Computed values

Compound	Space group	Theory	Remark	Result
SnK2GeBr6	Pm	PET-MAD-S 1.6 (machine-learned potential)	-	cell volume 355.0 Å³; number of formula units Z 1
gallium phosphide	P4_2/mnm	GFN1-xTB (tight binding)	-	cell volume 189.5 Å³; number of atoms in the cell 8; volume per atom 23.69 Å³
La2MgAl3 intermetallic	R-3m	DFT (PBE)	-	cell volume (hexagonal axes, 18 atoms) 425.0 Å³; volume per atom 23.61 Å³
nickel silicide Ni5Si	C2/m	DFT (PBEsol)	-	cell volume (12 atoms) 124.3 Å³; volume per atom 10.36 Å³
Al3ScSe4Te2	C2	r2SCAN meta-GGA	-	cell volume 496.9 Å³; number of atoms in the cell 20; volume per atom 24.84 Å³
InB4P5	Imm2	DFT (PBEsol)	-	cell volume (Z = 2) 271.0 Å³
RuCo3Ag intermetallic	R3m	PET-OMat-S (machine-learned potential)	-	cell volume (hexagonal axes, Z = 3) 195.0 Å³
CoP6Te2	P-62m	PET-OMat-S (machine-learned potential)	doubtful: it relaxed to a cell whose proportions differ from the given one's by over 8%	cell volume (Z = 1) 196.1 Å³; volume per atom 21.79 Å³
lithium cadmium antimonide LiCdSb	P6_3mc	WC	-	cell volume 140.8 Å³; number of atoms in the cell 6
lithium lutetium chloride Li3LuCl6	C2	r2SCAN meta-GGA	-	cell volume 433.6 Å³; number of formula units Z 2; volume per atom 21.68 Å³
Ge3C	P63mc	r2SCAN meta-GGA	-	cell volume 137.3 Å³; number of formula units Z 2
KAl3(SO4)2(OH)6	R-3m	r²SCANh	-	cell volume (hexagonal axes, 78 atoms) 726.2 Å³